Computed values

DFT-r2SCAN run on Ti4C2As (space group Cmcm) finished: lightness (L*) = 73, CIELAB a* = 0.00, b* coordinate in CIELAB colour space = -1, chroma (C*ab) = 1
DFT-r2SCAN run on Pd2Mg2La3Si4 (space group Immm) finished: lightness (L*) = 76, CIELAB a* = 0.00, b* coordinate in CIELAB colour space = 0.00, chroma (C*ab) = 0.00